Computed values

compound & space group & method & largest local spin magnetic moment μ_spin [Bohr magnetons] \\
\hline
MgMoF6 & No. 12 & r2SCAN+D3(BJ) & 1.261 \\